compound & symmetry & functional & predicted Stokes shift ΔS of the Ce³⁺ activator [eV] & predicted full width at half maximum of each of the two Ce³⁺ emission sub-bands at room temperature [meV] \\
\hline
ZnY2S4 & Pnma, No. 62 & an estimate of Ce³⁺'s light (r2SCAN+U ΔSCF and a learned potential's force constants) & 0.27 & 205 \\